Simulation summary

formula	space group	theory	remark	largest spin moment on one atom [μB]
Ba₂MnO₃	C2/c, monoclinic	PBEsol+U	not the ground state	4.535
Li₂MgFeF₇	Ima2, orthorhombic	r²SCAN	-	4.310
CaMnO₂	C2/m, monoclinic	PBE	-	4.419
CsVSe₂O₈	P321, trigonal	r²SCAN	-	1.820